| Compound | Symmetry | Case | Functional | Remark | Result | expt. |
|---|---|---|---|---|---|---|
| BiSb3O9 | P21/m | Pb on Bi's site, in equilibrium with the phases into which the crystal would decompose | r²SCAN with HSE06 band edges | - | formation energy at the VBM for charge state -1 2.99 eV | - |
| barium copper zinc fluoride (Ba2Cu3ZnF14) | C2/c, #15 | - | hybrid DFT (HSE06) | - | calculated bandgap 2.03 eV | - |
| Cd1 Ge1 Se4 Sn1 Zn1 | Pm, #6 | - | MACE-MPA-0 (machine-learned potential) | - | B0 24 GPa | - |
| intermetallic Y3Rh8In | R3m, #160 | - | DFT (r2SCAN) | - | formation enthalpy -0.65 eV per atom | - |
| Hf0.5Zr0.5Se3 | P2_1/m, #11 | disordered solid solution | hybrid DFT (HSE06) | - | band gap to the lowest conduction band at (0.5, 0, −0.5) on the Brillouin zone boundary 1.06 eV; band gap to the lowest conduction band at (0, 0, 0.5) on the Brillouin zone boundary 1.32 eV | - |
| beta′-NbRu | - | - | DFT (r2SCAN) | - | NN Nb–Ru separation 2.74 Å | - |
| intermetallic Hf2WAu | P4/mmm, #123 | - | hybrid DFT (HSE06) | without LO-TO splitting | highest-frequency Γ mode without LO–TO splitting 169 cm-1 | - |
| vanadium gallium silicide (V12GaSi3) | Pmmm, #47 | - | DFT (r2SCAN) | - | logarithmic volume derivative of the magnetic moment 0.75; bulk modulus under hydrostatic loading 199 GPa | - |
| chalcopyrite ZnSiP2 | I-42d, #122 | -0.8% biaxial strain in the (110) plane | hybrid DFT (HSE06) | - | effective mass of electrons 0.33 m₀ | unstrained ZnSiP2 (I-42d): electron mass 0.11 m_e (300 K, Hall effect) |
| neodymium tungsten oxide (Nd2W3O12) | C2/c, #15 | - | DFT (r2SCAN) | - | B0 70 GPa | - |
| Cd5Se4Te | I4/mmm | - | DFT (PBEsol) | doubtful | refractive index n (λ = 193 nm) 1.125 | - |
| C2H5LiO2 | Pbca, #61 | - | r²SCAN+rVV10 shifted to the HSE06 gap | - | lowest photon energy with direct absorption coefficient α_dir ≥ 1 μm⁻¹ 6.80 eV; calculated offset of the absorption onset above the band gap 0.11 eV; lowest photon energy with direct absorption coefficient α_dir ≥ 10 μm⁻¹ 7.34 eV; α_direct at λ = 589 nm 0.00 per μm; photovoltaic efficiency limit of a 0.5 μm film from direct optical transitions 0.0 % | - |